LaYIn2 (Pmmm)
functional: DFT (r2SCAN)
mean field temperature: 156 K
Curie Weiss temperature: 140 K
magnon bandwidth: 484 meV

Ca3Mo2O7 (Cmc21)
functional: DFT (r2SCAN)
mean field temperature: 325 K
Curie Weiss temperature: -420 K
fastest magnon speed: 34 km/s
slowest magnon speed: 6.4 km/s

Cl₁₂Rb₄RhTe (P4/mmm)
functional: DFT (r2SCAN)
mean field temperature: 47 K
Curie Weiss temperature: 47 K
magnon bandwidth: 67 meV

Co₂La₂Mg (Immm)
functional: DFT (r2SCAN)
mean field temperature: 696 K
Curie Weiss temperature: 260 K